## LiMgMn₂S₄ (Pmn2₁, no. 31)
r2SCAN results
unit cell volume (Z = 2): 337.6 Å³

## Ba2BiSb2 (Immm)
r2SCAN results
unit-cell volume: 373.1 Å³
number of formula units Z: 2

## TaWN (P4/nmm, no. 129)
r2SCAN results
unit cell volume (6 atoms): 74.90 Å³

## α-V₂O₅
r2SCAN+U results
cell volume: 178.8 Å³
number of formula units Z: 2

## LiScAs₂O₇ (C2, no. 5)
MACE-MPA-0 (machine-learned potential) results
conventional cell volume: 285.7 Å³
number of formula units Z: 2

## Nb₃VMo₂Si₄ (Amm2, no. 38)
PET-MAD-S 1.6 (machine-learned potential) results
unit cell volume (Z = 2): 298.4 Å³

## Co2P2O7 (C2/m)
r2SCAN results
cell volume: 237.3 Å³
number of atoms in the cell: 22

## SrLaPt₂P₂ (P-3m1, no. 164)
PBEsol results
conventional cell volume: 126.0 Å³
number of atoms in the cell: 6

## double perovskite Ba₂InNbO₆
MACE-MPA-0+D3(BJ) (machine-learned potential) results
unit cell volume (Z = 4): 584.2 Å³
volume per atom: 14.60 Å³

## Ra₂BiPaO₆ (R-3, no. 148)
r2SCAN results
unit-cell volume (hexagonal axes): 541.2 Å³
number of atoms in the cell: 30
volume per atom: 18.04 Å³

## InAl₃N₄ (Pm, no. 6)
PET-OMAD-S (machine-learned potential) results
conventional cell volume (8 atoms): 92.99 Å³

## ZrTiZnGa (I-4m2)
r2SCAN results
volume of the unit cell: 135.3 Å³
number of atoms in the cell: 8
volume per atom: 16.91 Å³

## As₂O₃ (R3m, no. 160)
r2SCAN+rVV10 results
unit cell volume (hexagonal axes): 266.3 Å³
number of atoms in the cell: 15

## ScPtNiGa (P-6m2, no. 187)
r2SCAN results
cell volume (8 atoms): 125.9 Å³

## Hf₂Zr₂O (P-3m1, no. 164)
LDA results
conventional cell volume: 88.36 Å³
number of formula units Z: 1

## InAlSb2 (P3m1)
N12 results
unit-cell volume: 126.2 Å³
number of formula units Z: 1
volume per atom: 31.55 Å³